First-principles data

| Formula | Theory | Shortest distance across the interface [Å] | Interface dipole barrier [eV] |
|---|---|---|---|
| P63/mmc Re(0001) on Pca21 ZrO2(110) | r²SCAN+rVV10 | 2.09 | 1.71 |